DFT-r2SCAN gives Co4Y3Si4 (Immm) a magnetisation of 0.098 T and a spin polarisation at Fermi level of -3 %.
r2SCAN+U gives MnK3BrF6 (P4/mbm) a magnetisation of 0.17 T.
DFT-r2SCAN gives BaYB2O6 (C2/c) a magnetisation of 0.087 T and a spin polarisation at Fermi level of -99 %.
DFT-r2SCAN predicts that CuZnPu2O8 (Cmmm) has a magnetisation of 0.24 T.
DFT-r2SCAN predicts that MoPt6Ga (P4/mmm) has a magnetisation of 0.11 T and a spin polarisation at Fermi level of 44 %.
DFT-r2SCAN predicts that Al2Eu3P4 (C2/c) has a magnetisation of 1.16 T and a spin polarisation at Fermi level of 100 %.
r2SCAN+U gives VSc2CaO6 (P1) a magnetisation of 0.099 T.
r2SCAN+rVV10 predicts that Ce3Cs2S6 (C2/m) has a magnetisation of 0.064 T and a spin polarisation at Fermi level of 100 %.
DFT-r2SCAN predicts that IrRh4Ti5 (P4/mmm) has a magnetisation of 0.081 T and a spin polarisation at Fermi level of -1 %.
DFT-r2SCAN gives Mn5Se8 (F-43m) a magnetisation of 0.76 T and a spin polarisation at Fermi level of 100 %.
DFT-r2SCAN gives PuCuBaO5 (C2/c) a magnetisation of 0.093 T and a spin polarisation at Fermi level of 100 %.
r2SCAN+U predicts that Fe2CeSr3O9 (P-3m1) has a magnetisation of 0.47 T and a spin polarisation at Fermi level of 100 %.